compound, space group, theory, result
Ba6Au2As, Pnnm, r²SCAN, Bader volume averaged over Ba sites 47.2 Å^3; Bader volume averaged over Au sites 58.2 Å^3; Bader volume averaged over As sites 50.0 Å^3
SrPd2AsP, I4mm, r²SCAN, Bader volume averaged over Sr sites 17.4 Å^3; Bader volume averaged over Pd sites 18.6 Å^3; Bader volume averaged over As sites 20.8 Å^3; Bader volume averaged over P sites 18.3 Å^3
ThSi2-type barium digermanide, I41/amd, r²SCAN, Bader volume averaged over Ba sites 28.0 Å^3; Bader volume averaged over Ge sites 28.3 Å^3
Y5Ir4Si14, P21/c, r²SCAN, Bader volume averaged over Y sites 14.7 Å^3; Bader volume averaged over Ir sites 22.8 Å^3; Bader volume averaged over Si sites 16.7 Å^3
Pd2ZrIn, P63/mmc, r²SCAN, Bader volume averaged over Pd sites 20.4 Å^3; Bader volume averaged over Zr sites 14.9 Å^3; Bader volume averaged over In sites 18.6 Å^3
Li2Co12P7, P-6, r²SCAN, Bader volume averaged over Li sites 3.3 Å^3; Bader volume averaged over Co sites 10.4 Å^3; Bader volume averaged over P sites 14.4 Å^3
NaNiAl3Cl12, P21/c, r2SCAN+U+rVV10, Bader volume averaged over Na sites 10.0 Å^3; Bader volume averaged over Ni sites 10.2 Å^3; Bader volume averaged over Al sites 4.5 Å^3; Bader volume averaged over Cl sites 33.5 Å^3
TlSn2VBr8, P-1, r2SCAN+U+rVV10, Bader volume averaged over Tl sites 33.0 Å^3; Bader volume averaged over Sn sites 25.7 Å^3; Bader volume averaged over V sites 10.3 Å^3; Bader volume averaged over Br sites 35.1 Å^3